First-principles data

Crystal	Symmetry	Method	Cell volume V (Z = 2) [Å³]	Volume per atom [Å³]
SeS2	P1	r2SCAN+D3(BJ)	165.4	27.57